| compound | space group | case | theory | V/N [A^3/atom] |
|---|---|---|---|---|
| SnEu<sub>2</sub>SeTe<sub>2</sub> | Immm, no. 71 | - | DFT-PBEsol | 30.7 |
| cubic SnCa<sub>2</sub> | - | - | DFT-r2SCAN | 35.8 |
| CoCuAl3 | Cmcm | - | DFT-r2SCAN | 14.0 |
| AsSeCl | P2<sub>1</sub>/m, no. 11 | - | vdW-DF3-opt2 | 24.4 |
| PuAgRbCl<sub>5</sub> | C2/c, no. 15 | - | r²SCAN+rVV10 | 30.8 |
| HgAg<sub>2</sub>F<sub>5</sub> | C2/c, no. 15 | - | DFT-r2SCAN | 15.1 |
| ordered Sr<sub>0.5</sub>Ca<sub>0.5</sub>Al<sub>2</sub>O<sub>4</sub> | Pm, no. 6 | - | r²SCAN+rVV10 | 10.7 |
| ZrHf<sub>2</sub>S<sub>4</sub>Se<sub>2</sub> | Cm, no. 8 | - | DFT (LDA) | 21.7 |
| Fe<sub>3</sub>BaCsO<sub>6</sub> | P2<sub>1</sub>, no. 4 | - | r²SCAN+U | 19.1 |
| InCuSb | P4/nmm, no. 129 | - | OFR2 | 21.7 |
| ZnCu<sub>2</sub>SiSe<sub>3</sub>S | Cm, no. 8 | - | DFT-r2SCAN | 20.3 |
| MoMgF<sub>6</sub> | P-31c, no. 163 | +1.6% biaxial strain parallel to (0001) | DFT-r2SCAN | 13.0 |